Computed values

- Sr2MgRh2 [Immm, no. 71]: DFT-r2SCAN elastic constant (C11) 90.9 GPa, elastic constant (C12) 58.1 GPa, elastic constant (C13) 32.7 GPa, elastic constant (C22) 101 GPa, elastic constant (C23) 32.1 GPa, elastic constant (C33) 84.5 GPa